Computed values

* Cu2MgGeSe4 [I-42m, #121]: r2SCAN distance to the convex hull 18 meV per atom, cohesive energy E_c 3.52 eV/atom, volumetric mass density 4.96 g/cm3
* cesium potassium niobium telluride (Cs2KNbTe4) [I-42m, #121]: r²SCAN+rVV10 distance to the convex hull 46 meV per atom, cohesive energy E_c 3.39 eV/atom, volumetric mass density 4.32 g/cm3, E_form (SOC) -0.974 eV/atom